| crystal | space group | case | theory | result |
|---|---|---|---|---|
| Sr3Ca3SnS8 | R-3m | uniaxial strain ∥ [11-20]: +3% | DFT-PBEsol | total energy per atom referenced to zero strain 4.777 meV per atom; uniaxial stress (tension positive) 1.988 GPa |
| CsSmMnSe3 | Cmcm | - | r²SCAN+rVV10 | B/G ratio 1.56; speed of sound (longitudinal) 3.12 km/s; sound velocity vT (shear mode) 1.83 km/s; average elastic wave velocity vm 2.03 km/s; TD 192 K; minimum lattice thermal conductivity κ_min 0.38 W/mK |